Computed values

| Formula | Space group | System | Functional | Remark | Result | experiment |
|---|---|---|---|---|---|---|
| CdCuAs | P63mc | - | hybrid DFT (HSE06) | - | calculated bandgap 0.00 eV | - |
| PbF2(110) deposited on ScNbO4(110) | - | - | r2SCAN+rVV10 | - | interfacial work of separation 0.932 J/m^2; closest atomic contact across the interface 2.06 Å; dipole-induced potential shift at the interface -0.817 eV | - |
| SnPtCa | P4/nmm | - | MACE-MPA-0 (machine-learned potential) | - | formation energy -0.77 eV atom⁻¹ | - |
| FeP3O11 | C2/c | - | r2SCAN+U | - | mean Fe Bader volume 7.4 Å³; mean P Bader volume 3.0 Å³; mean O Bader volume 15.7 Å³ | - |
| ScLiS2 | R-3m | at 300 K | DFT (r2SCAN) | - | median velocity of phonons carrying heat along the worst-conducting direction 2.3 km s⁻¹; median phonon lifetime (heat-carrying modes, minimum-κ direction) 6.8 ps | - |
| AlW2TiC2 | P63/mmc | - | SevenNet-l3i5 (machine-learned potential) | without LO-TO splitting | highest-frequency Γ mode without LO–TO splitting 575 cm^-1 | - |
| Be5PdRh4 | P4/mmm | - | DFT (r2SCAN) | - | R at λ = 450 nm 45 %; R at λ = 550 nm 49 %; R at λ = 633 nm 63 %; R at λ = 650 nm 65 % | - |
| Ra4ThHg5 | P4/mmm | - | DFT (r2SCAN) | - | mean atomic volume 36.1 A^3/atom | - |
| Zn6La2Ca | P6/mmm | -1.5% uniaxial strain along [0001] | PET-OMat-S (machine-learned potential) | - | mean atomic volume 22.6 A^3/atom | - |
| Ga2S3 | Cmc21 | at 300 K | r2SCAN+rVV10 | - | median velocity of phonons carrying heat along the best-conducting direction 2.5 km s⁻¹; median phonon lifetime (heat-carrying modes, κ_max direction) 13 ps | - |
| InPd2Y2 | Cmmm | - | DFT (r2SCAN) | - | Drude plasma energy ħΩ_p 4.27 eV; rms Fermi velocity ⟨v_F²⟩^(1/2) 5.86 ×10⁵ m/s; ρ0λ product 16.8 ×10⁻¹⁶ Ω m²; ωp,min 2.85 eV; largest principal plasma frequency 5.19 eV; ρλ along the most favorable axis 12.0 ×10⁻¹⁶ Ω m² | - |
| 15R-SiC | R3m | C 1s core level | hybrid DFT (HSE06) | - | binding energy EB (E_VBM = 0) 280.84 eV | - |
| Ga4CaBaO8 | Imm2 | magnesium-for-gallium substitution | r2SCAN with HSE06 band edges | - | charge-state transition level (0/1−) referenced to the VBM 1.68 eV; charge-state transition level (0/1−) under the CBM 3.25 eV | - |
| Ga4GeAs2Se | I-42m | - | rVV10 | - | calculated min. direct gap 0.214 eV | - |
| NbTaSi2C4 | P3m1 | -4.5% biaxial strain in the (10-10) plane | optB88-vdW | doubtful | electronic DOS in a window of about ±0.2 eV centered on the Fermi energy 0.328 states/eV per atom | - |
| CrCeF5 | C2/c | - | hybrid DFT (HSE06) | - | max. abs. magnetic moment per Cr atom (within atomic spheres) 3.11 Bohr magnetons; max. abs. magnetic moment per Ce atom (within atomic spheres) 0.94 Bohr magnetons | - |
| BiCaSr2N | P4/mmm | - | hybrid DFT (HSE06) | - | ε∞ 9.27; refractive index 3.04; optical birefringence 0.178; reflectance R (hν < Eg) 0.256; electronic polarizability 23.2 Å³ per formula unit | - |
| AgAlSeS | I212121 | - | DFT (r2SCAN) | - | stiffness matrix element C44 25.0 GPa; stiffness matrix element C55 14.7 GPa; stiffness matrix element C66 28.8 GPa | - |
| Pd2CoTi2Si4 | P-3m1 | on the lattice of Ti2CoNi2Si4 | DFT (LDA) | - | electronic DOS in a window of about ±0.2 eV centered on the Fermi energy 0.520 states/eV per atom | - |
| NaBaLaI6 | P3 | - | MACE-MPA-0 (machine-learned potential) | - | mean atomic volume 39.0 A^3/atom | - |
| Au2LaSi2 | I4/mmm | - | DFT (r2SCAN) | - | calculated bandgap 0.00 eV | - |
| LiNO2·H2O | P21/c | - | r2SCAN+rVV10 | - | ΔE_hull 78 meV atom⁻¹; cohesive energy (E_coh) 3.85 eV atom⁻¹; mass density 1.72 g/cm^3 | LiNO2(H2O) (phase not stated): density = 1.615 g/cm³ (273 K) |
| Ti4WCo3 | P4/mmm | - | DFT (r2SCAN) | - | d ln μ/d ln V of the magnetic moment μ 2.03; bulk modulus of elasticity 168 GPa | - |
| In0.4375Al0.5625As0.875P0.125/In0.625Al0.375As0.875P0.125 on InP(001) | - | - | HSE06 + SOC | - | conduction band offset Ec(In0.625Al0.375As0.875P0.125) − Ec(In0.4375Al0.5625As0.875P0.125) -0.260 eV; valence band offset Ev(In0.4375Al0.5625As0.875P0.125) − Ev(In0.625Al0.375As0.875P0.125) -0.076 eV; calculated band gap Eg of In0.4375Al0.5625As0.875P0.125 1.596 eV; calculated band gap Eg of In0.625Al0.375As0.875P0.125 1.259 eV | - |
| Tl5Br2F3 | C2/m | - | r2SCAN+rVV10 | - | first-neighbor distance r(Tl–F) 2.38 Å; first-neighbor distance r(Tl–Br) 3.28 Å | - |
| SnGaAu2La(1 0 1) | P4/nmm | a half layer of La termination above AuGa | DFT (r2SCAN) | - | E_vac − EF 3.40 eV | - |
| V4TiFeO12 | C2 | - | r2SCAN+U | - | stiffness matrix element C46 -2.9 GPa | - |
| GaCdAsS | R3m | +1% biaxial strain in the (0001) plane | evGW0@PBEsol | - | calculated bandgap 1.36 eV | - |
| Rh9CrSc2 | P4/mmm | - | DFT (r2SCAN) | - | first-neighbor distance r(Cr–Rh) 2.65 Å; dNN(Rh–Rh) 2.65 Å; first-neighbor distance r(Sc–Rh) 2.72 Å | - |
| GaSe | C2/m | Br on Se's site, site 4i at 0.04 0 0.33 | r2SCAN+rVV10 with HSE06 band edges | - | zero-phonon line for hole capture in charge state -1 1.24 eV; relaxation energy E_rel (hole capture, initial charge -1) 0.67 eV; mean energy of the phonons coupled to hole capture by a centre of charge -1 15 meV; lower limit of the Huang-Rhys parameter for hole capture at q = -1 43.9; classical activation energy for non-radiative capture of a hole by the defect with charge -1 0.12 eV; emission maximum assuming radiative hole capture by a center of charge -1 0.58 eV | - |
| Zr2NiZn | P4/mmm | - | DFT (r2SCAN) | - | absorptive part ε2 of the interband dielectric function averaged from 800 to 2500 nm 40 | - |
| Y5Sb3S | P63/mcm | - | r2SCAN+rVV10 | - | DOS at EF with SOC 0.56 per eV per atom | - |